| crystal | space group | case | functional | result |
|---|---|---|---|---|
| LaY<sub>4</sub>P<sub>5</sub> | No. 71 | - | r2SCAN | α<sub>s</sub> (opaque sample) 64 %; visible light transmittance of a 10 nm film 43 %; spectral extent of optical hyperbolicity 0.00 eV; ⟨ε<sub>2</sub>^inter⟩ (800–2500 nm) 7.4 |
| TaNb<sub>4</sub>Al | No. 12 | - | r2SCAN | colour parameter L* 82; CIELAB a* 1; CIELAB yellow-blue coordinate b* 6; chroma (C*<sub>ab</sub>) 6 |
| Magnéli phase V<sub>6</sub>O<sub>11</sub> | - | ion: H, by: interstitial, charge: 0, directions: 1 | r2SCAN+U (on a learned potential's structures, which DFT didn't relax again where its forces were small, with any size correction from that potential's own relaxations) | migration energy of interstitial H along the most favorable pathway (charge state q = 0) 1.165 eV |
| ScNi<sub>6</sub>P<sub>4</sub> | No. 187 | - | r2SCAN | resistivity at room temperature with current parallel to a 43 μΩ-cm; resistivity ρ<sub>c</sub> at room temperature 25 μΩ-cm |
| V2Pd13 | P-1 | - | r2SCAN | nearest-neighbour V–Pd distance 2.65 Å; first-neighbor distance r(Pd–Pd) 2.68 Å |
| MoBr2Cl3 | P-1 | - | r2SCAN+U+rVV10 | formation energy relative to the convex hull 141 meV atom⁻¹; volumetric mass density 3.76 g/cc |
| KAgReCl6 | P-31c | - | r2SCAN+rVV10 | electron occupation of the 3p subshell per chlorine atom 5.5; band center ε_3p − E<sub>VBM</sub> of occupied Cl states -3.01 eV |
| SrCa<sub>5</sub>S<sub>6</sub> | No. 12 | lithium substitutional on strontium (LiSr) | r2SCAN with HSE06 band edges | unpaired electron count at charge +1 0.00; unpaired electron count at charge 0 1; unpaired electron count at charge -1 0.00 |
| CoAuTe<sub>4</sub> | No. 10 | - | r2SCAN+rVV10 | second-order elastic constant C<sub>44</sub> 40.7 GPa; second-order elastic constant C<sub>55</sub> 26.3 GPa; second-order elastic constant C<sub>66</sub> 33.1 GPa; second-order elastic constant C<sub>15</sub> -4.6 GPa; second-order elastic constant C<sub>25</sub> 19.5 GPa; second-order elastic constant C<sub>35</sub> 3.9 GPa |
| La4Cu | I4/m | (210) surface | PBEsol | electron work function 3.10 eV |
| Sr2MgPb3 | Cm | - | PBEsol | heat of formation -0.43 eV atom⁻¹ |
| CHKN4O | P21/c | - | r2SCAN+rVV10 | modulus of elasticity in shear 9.9 GPa; Young's modulus E 24.9 GPa; Poisson coefficient 0.26; volumetric mass density 2.10 g/cc; bulk modulus of elasticity 12.4 GPa; universal anisotropy index A^U 7.2 |